r2SCAN+rVV10 gives MgInGaSe4 [I-4, #82] a maximum phonon wavenumber of 311 1/cm, a maximum ωLO(Γ) of 311 1/cm, a centroid of the phonon DOS of 161 1/cm, a Debye temperature θD from the average phonon frequency of 310 K, a largest phonon band gap of 19 1/cm and a zero-point vibrational energy of 30.0 meV per atom.